Simulation summary

According to r2SCAN+rVV10 with HSE06 band edges, F_O in stibioclaudetite (SbAsO3) in P21/c, monoclinic (Wyckoff site 4e at 0.02, 0.59, 0.67, growth conditions giving the lowest defect formation energy) has a midgap formation energy of 0.87 eV.
According to r2SCAN+rVV10 with HSE06 band edges, Al_Zn in ordered Mg0.25Cd0.5Zn0.25Te in I-4, tetragonal (growth conditions giving the lowest defect formation energy) has a midgap formation energy of -0.07 eV.
According to r2SCAN with HSE06 band edges, Si_Al in ZnAlAsS in R3m, rhombohedral (growth conditions giving the lowest defect formation energy) has a midgap formation energy of 0.43 eV.
At the r2SCAN+rVV10 with HSE06 band edges level, V_Au in K2Au2SnS4 in P-1, triclinic (2i site at (0.47, 0.28, 0.18), under the growth conditions most favorable for the defect) shows a midgap formation energy of 0.53 eV.
According to r2SCAN+rVV10 with HSE06 band edges, N_Se in ordered CuIn0.5Ga0.5TeSe in C2, monoclinic (growth conditions giving the lowest defect formation energy) has a midgap formation energy of 2.14 eV.
At the r2SCAN+rVV10 with HSE06 band edges level, O vacancy in CdCON2H4Cl2 in P-1 (in equilibrium with the phases into which the crystal would decompose) (remark: further charges may be stable) shows a midgap formation energy of 1.37 eV.
At the r2SCAN+rVV10 with HSE06 band edges level, V_S in Ag2CdSnSe3S in Cm, monoclinic (growth conditions giving the lowest defect formation energy) (remark: further charges may be stable) shows a midgap formation energy of 1.69 eV.
At the r2SCAN with HSE06 band edges level, V_Sn in ordered TiPtSn0.5Si0.5 in Pm, monoclinic (1b site (0.37, 0.5, 0.62), under growth conditions most favorable to the defect) (remark: further charges may be stable) shows a midgap formation energy of 3.33 eV.
According to r2SCAN with HSE06 band edges, V_O in Hf2ON2 in I4/mmm, tetragonal (growth conditions giving the lowest defect formation energy) (remark: further charges may be stable) has a midgap formation energy of 2.27 eV.
At the r2SCAN+rVV10 with HSE06 band edges level, Tl_Se in Tl3BSe3 in P21/m, monoclinic (Wyckoff site 2e at 0.31, 0.25, 0.55, growth conditions giving the lowest defect formation energy) (remark: further charges may be stable) shows a midgap formation energy of 2.49 eV.
According to r2SCAN with HSE06 band edges, H_i in Ag2P3 in C2/m, monoclinic (growth conditions giving the lowest defect formation energy) has a midgap formation energy of 1.21 eV.
According to r2SCAN+rVV10 with HSE06 band edges, K on Ba's site in Ba3P2Se8 in P21/c (site 4e at 0.42 0.52 0.33, in the growth that favours it most) (remark: further charges may be stable) has a midgap formation energy of 0.01 eV.
According to r2SCAN with HSE06 band edges, F_O in columbite-type magnesium metavanadate (position 8d, fractional coordinates 0.1, 0.4, 0.05, growth limit with the lowest E_form for this defect) (remark: further charges may be stable) has a midgap formation energy of -0.24 eV.
According to r2SCAN with HSE06 band edges, interstitial Li in Y2(CN2)3 in R-3c (in equilibrium with the phases into which the crystal would decompose) (remark: further charges may be stable) has a midgap formation energy of 0.10 eV.
According to r2SCAN+rVV10 with HSE06 band edges, interstitial H in Cu2Ga2Te3S in C2 (in the growth that favours it most) has a midgap formation energy of 2.00 eV.
At the r2SCAN with HSE06 band edges level, As_Ho in xenotime-type holmium(III) arsenate (growth conditions giving the lowest defect formation energy) (remark: further charges may be stable) shows a midgap formation energy of 1.39 eV.
At the r2SCAN with HSE06 band edges level, Mg_Cu in CaCuP in P63/mmc, hexagonal (growth conditions giving the lowest defect formation energy) shows a midgap formation energy of 1.36 eV.
According to r2SCAN+rVV10 with HSE06 band edges, Li_Cd in CdSiSb2 in I-42d, tetragonal (growth conditions giving the lowest defect formation energy) has a midgap formation energy of 0.39 eV.
At the r2SCAN+rVV10 with HSE06 band edges level, K_Cu in KCu2NbSe4 in Ama2, orthorhombic (4b site (0.25, 0.39, 0.25), under growth conditions most favorable to the defect) shows a midgap formation energy of 1.86 eV.
At the r2SCAN with HSE06 band edges level, interstitial H in PtF4 in Fdd2 (in the growth that favours it most) shows a midgap formation energy of 0.43 eV.
According to r2SCAN+rVV10 with HSE06 band edges, Te_S in Bi2TeS2 in R3m, rhombohedral (Wyckoff 3a (0, 0, 0.83), at the chemical potential limit that most favors the defect) has a midgap formation energy of 0.08 eV.
According to r2SCAN with HSE06 band edges, Sb_Sn in ordered AgSn0.5Ge0.5S2 in Pmn21, orthorhombic (growth conditions giving the lowest defect formation energy) has a midgap formation energy of 0.72 eV.
According to r2SCAN+rVV10 with HSE06 band edges, Br on Se's site in PdSe2 in P21/c (in the growth that favours it most) (remark: further charges may be stable) has a midgap formation energy of 1.57 eV.
According to r2SCAN with HSE06 band edges, Mg_Ca in Ca2(Se2O5)(SeO3) in P-1, triclinic (2i site at (0.21, 0.34, 0.04), under the growth conditions most favorable for the defect) (remark: further charges may be stable) has a midgap formation energy of 0.49 eV.
At the r2SCAN with HSE06 band edges level, Fe_Sn in barium copper tin sulfide in P3121, trigonal (growth conditions giving the lowest defect formation energy) (remark: further charges may be stable) shows a midgap formation energy of 0.28 eV.
At the r2SCAN+rVV10 with HSE06 band edges level, La_Ba in BaHgSe2 in Pmc21, orthorhombic (Wyckoff 2a (0, 0.1, 0), at the chemical potential limit that most favors the defect) (remark: further charges may be stable) shows a midgap formation energy of -0.29 eV.
At the r2SCAN with HSE06 band edges level, Si_Li in Li5La5Si4N12 in P-4b2, tetragonal (Wyckoff 2c, x = 0, y = 0.5, z = 0, in the chemical potential limit that most favors the defect) (remark: further charges may be stable) shows a midgap formation energy of -0.25 eV.
According to r2SCAN with HSE06 band edges, N on S's site in Cu2MgSiS4 in I-42m (in the growth that favours it most) (remark: further charges may be stable) has a midgap formation energy of 1.80 eV.
According to r2SCAN with HSE06 band edges, S on N's site in c-Zr3N4 in I-43d (in equilibrium with the phases into which the crystal would decompose) has a midgap formation energy of 3.19 eV.
According to r2SCAN with HSE06 band edges, S_P in InSiP3 in Pnma, orthorhombic (Wyckoff 4c, x = 0.13, y = 0.25, z = 0.1, in the chemical potential limit that most favors the defect) has a midgap formation energy of 0.71 eV.
At the r2SCAN+rVV10 with HSE06 band edges level, Nd_Ba in Ba2AsSe3Br in Pnma, orthorhombic (Wyckoff 4c, x = 0.16, y = 0.25, z = 0.69, in the chemical potential limit that most favors the defect) (remark: further charges may be stable) shows a midgap formation energy of 0.97 eV.
According to r2SCAN with HSE06 band edges, O_N in β-lithium boronitride (Wyckoff site 4e at 0.49, 0.2, 0.13, growth conditions giving the lowest defect formation energy) has a midgap formation energy of 0.80 eV.